First-principles data

C$_{6}$H$_{12}$MnN$_{8}$O$_{4}$ (P$\bar{1}$, triclinic)
functional: r²SCAN+rVV10
hydrostatic pressure coefficient of the energy gap: -31.8 meV/GPa
calculated ∂E$_{g}$/∂(ln V): 0.62 eV
calculated volume deformation potential of the minimum direct band gap: 0.75 eV
fractional change in magnetic moment per fractional change in volume: 0.00
B: 19.5 GPa